Simulation summary

| crystal | symmetry | theory | result |
|---|---|---|---|
| Au2Br6LaRb | R3, rhombohedral | DFT (PBEsol) | volume of the unit cell (hexagonal axes, 30 atoms) 940.5 Å³; volume per atom 31.35 Å³ |
| Cd6Hg2MgTe10Zn | Pm, monoclinic | DFT (PBE) | volume of the unit cell 709.6 Å³; number of formula units Z 1 |
| MnP-type WP | Pnma | DFT (PBE) | volume of the unit cell (8 atoms) 117.1 Å³ |
| Cu2RhSc | P4/mmm, tetragonal | r2SCAN meta-GGA | volume of the unit cell (4 atoms) 55.79 Å³; volume per atom 13.95 Å³ |
| GdSi | Pnma, orthorhombic | PET-OMATPES (a learned potential that was trained on r2SCAN), at its own relaxed structure and not DFT's | volume of the unit cell (Z = 4) 178.1 Å³ |
| marcasite FeTe2 | - | DFT (PBEsol) | volume of the unit cell 122.2 Å³; number of formula units Z 2; volume per atom 20.37 Å³ |
| Ge3P4 | P6_3/m, hexagonal | PET-MAD-S 1.6 (machine-learned potential) | volume of the unit cell (Z = 2) 332.8 Å³ |
| MgTaCu4 | F-43m | r2SCAN meta-GGA | volume of the unit cell 325.7 Å³; number of atoms in the cell 24 |
| AlZn3 | Pm-3m, cubic | LDA+SOC | volume of the unit cell (4 atoms) 56.68 Å³ |
| As3Bi2GaIn4 | Imm2, orthorhombic | r2SCAN meta-GGA | volume of the unit cell (20 atoms) 507.3 Å³; volume per atom 25.37 Å³ |
| CuS2Y | C2/m, monoclinic | r2SCAN+rVV10 | volume of the unit cell 961.0 Å³; number of atoms in the cell 48 |
| Ti3Co2Al2 | C2/m | MACE-MPA-0 (machine-learned potential) | volume of the unit cell (14 atoms) 199.9 Å³; volume per atom 14.28 Å³ |
| Sb3Ti2Zn | P-4m2, tetragonal | DFT (PBEsol) | volume of the unit cell 117.4 Å³; number of formula units Z 1 |
| AuIn2Ti | P4/mmm, tetragonal | HSE06 hybrid DFT | volume of the unit cell (Z = 1) 76.43 Å³ |
| Ge2Sb2Se5 | Cm, monoclinic | DFT (PBEsol) | volume of the unit cell (Z = 2) 453.3 Å³ |
| B2DyRe | Pnma, orthorhombic | DFT (PBE) | volume of the unit cell 203.0 Å³; number of formula units Z 4 |
| C6NbTa4V | P3m1, trigonal | DFT (PBEsol) | volume of the unit cell (Z = 1) 127.3 Å³ |
| NiAgAs | F-43m | HSE06 hybrid DFT | volume of the unit cell 194.1 Å³; number of formula units Z 4 |
| LiO6VW | Cm, monoclinic | r2SCAN meta-GGA | volume of the unit cell 209.2 Å³; number of formula units Z 2 |
| L12 GeNi3 | - | vdW-DF-cx | volume of the unit cell 44.53 Å³; number of atoms in the cell 4 |
| Fe4Ge12InPr7 | P4/m, tetragonal | DFT (PBE) | volume of the unit cell 500.9 Å³; number of formula units Z 1 |
| AgInS4Si | I-4, tetragonal | r2SCAN meta-GGA | volume of the unit cell 318.9 Å³; number of atoms in the cell 14 |
| F4FeSr | C2/c, monoclinic | r2SCAN+U | volume of the unit cell 345.4 Å³; number of formula units Z 4 |
| chalcopyrite CuGaSe2 | - | DFT-LDA | volume of the unit cell (16 atoms) 335.6 Å³ |
| Al2B | P-3m1, trigonal | rVV10 | volume of the unit cell (3 atoms) 43.04 Å³ |
| GeO6Y2Zn | R-3, rhombohedral | r2SCAN meta-GGA | volume of the unit cell (hexagonal axes) 334.1 Å³; number of formula units Z 3 |
| MgO6RuSi2 | C2/m, monoclinic | r2SCAN meta-GGA | volume of the unit cell 212.5 Å³; number of atoms in the cell 20 |
| Al2CIn | P6_3/mmc, hexagonal | r2SCAN+rVV10 | volume of the unit cell (8 atoms) 117.2 Å³ |
| BaHf2O6Pb | Pmm2, orthorhombic | DFT (PBEsol) | volume of the unit cell (Z = 1) 141.6 Å³ |
| ordered Ta0.75Nb0.25Cr2 | P3m1, trigonal | r2SCAN meta-GGA | volume of the unit cell 164.5 Å³; number of atoms in the cell 12 |
| GeScSe3 | Cmc2_1, orthorhombic | vdW-DF-C09 | volume of the unit cell 479.6 Å³; number of formula units Z 4; volume per atom 23.98 Å³ |
| InMn4Ni15 | P4/mmm, tetragonal | r2SCAN meta-GGA | volume of the unit cell 229.4 Å³; number of formula units Z 1; volume per atom 11.47 Å³ |